compound  symmetry  system  method  remark  result
rhombohedral CsF3Pb  -  -  r2SCAN meta-GGA  -  Fröhlich coupling α of the electrons 5.53; Fröhlich coupling α of the holes 4.48; binding of the holes' large polaron 187.3 meV; mean energy of the longitudinal polar phonons 39 meV; electronic permittivity behind the polarons 2.79; static permittivity behind the polarons 13.6
Fe2GeN3  Imm2  -  r2SCAN meta-GGA  -  volume 11.2 Å³ per atom
CdCu2O2  P41212  -  r2SCAN meta-GGA  -  formation energy -0.76 eV per atom
vacant triply coordinated oxygen site next to a single Ti atom in HfO2 with Δμ(O) set to −4 eV  -  -  HSE06 hybrid DFT  -  depth of the first electron 2.48 eV; relaxation energy of the first electron 1.05 eV; optical depth of the first electron 3.53 eV; correlation energy U 0.724 eV; binding energy 0.527 eV
Bi2Br4HgSe2  C2/m  -  r2SCAN meta-GGA  -  formation energy -0.63 eV per atom
SmZn3  R-3m  -  DFT (PBE)  -  volume 18.9 Å³ per atom
AgAlCuPt  Pmmm  -  MACE-MPA-0 (machine-learned potential)  -  volume 14.6 Å³ per atom
BrFPd  P3m1  -  evGW0  -  calculated band gap 2.39 eV
AgGa2Li  Fm-3m  -  r2SCAN meta-GGA  -  formation energy -0.13 eV per atom
SnO, doped with 10^19.7 cm⁻³ Na, grown at 400 °C with anion share 1  -  -  Ours   (r2SCAN)  an upper limit  log10 of the compensating charge per cm³ 12
Ca2S4Sn  Ama2  -  r2SCAN+rVV10  -  magnetic moment 0.00 μB per atom
Cl4Li2Mn  Fd-3m  double counting: following, kelvin: 600  PBEsol+DMFT at 600 K  -  magnetic ions' share of the states at the poorer edge of the gap by DMFT, taken as 0 if there is no gap or a wide band sets it 49 %; mean lasting moment of the Mn atoms by DMFT 4.8 μB